First-principles data

trigonal CaBe2As2 in P-3m1
functional: r2SCAN+SOC
remark: The undoped crystal's own electrons and holes change the coefficient by 10 μV/K or more up to 10¹⁸ per cm³ at 900 K, and the second set's often at heavier doping and lower temperature too. Those values hang on the gap, and on giving electrons and holes the same relaxation time. r2SCAN usually makes a gap too narrow. HSE06 gives these bands a gap of 1.14 eV
intrinsic carrier concentration at 600 K: 1.4e+16 cm⁻³
intrinsic carrier concentration at 900 K: 4.5e+17 cm⁻³